Calculated properties

| formula | space group | functional | result |
|---|---|---|---|
| Sr2CuO2Cl2 | I4/mmm | DFT (r2SCAN) | conventional cell volume (14 atoms) 247.9 Å³ |
| monoclinic RbHgAlSe3 | P2_1/c | DFT (r2SCAN) | cell volume (24 atoms) 800.9 Å³ |
| trigonal PbGeBr6 | P312 | PBE+D3(BJ) | unit cell volume (8 atoms) 278.0 Å³ |
| cubic manganese metal | Pm-3n | MEAM (force field) | unit cell volume 101.0 Å³; number of atoms in the cell 8; volume per atom 12.63 Å³ |
| orthorhombic HfTaMo | Imma | DFT-PBEsol | volume of the unit cell (12 atoms) 221.0 Å³ |
| monoclinic Mg4ZnSeTe4 | Cm | DFT (r2SCAN) | cell volume V (20 atoms) 622.7 Å³; volume per atom 31.13 Å³ |
| tetragonal Mg4S2SeTe | I-42m | DFT (LDA) | unit cell volume 399.6 Å³; number of formula units Z 2 |
| rhombohedral NaSnP | R3m | r2SCAN+rVV10 | conventional cell volume (hexagonal axes) 230.6 Å³; number of formula units Z 3 |
| Sr2Co2O5 | Ima2 | r2SCAN+U | volume of the conventional unit cell (Z = 4) 472.7 Å³ |
| orthorhombic Ge2SnSiO8 | Immm | SevenNet-l3i5+D3(BJ) (machine-learned potential) | unit cell volume 235.7 Å³; number of formula units Z 2; volume per atom 9.822 Å³ |
| triclinic Si10C8SnGe | P1 | PET-OMat-S (machine-learned potential) | cell volume V (20 atoms) 257.4 Å³ |
| trigonal NbWSi2C4 | P3m1 | DFT (r2SCAN) | unit cell volume 94.80 Å³; number of formula units Z 1 |